Computed values

Formula	Space group	Theory	Total magnetic moment per atom [μ_B/atom]
C6H2O2N4Se9S2	C2	HSE06+D3	0.0
Sr2CuF6	Cmce	PBEsol	0.1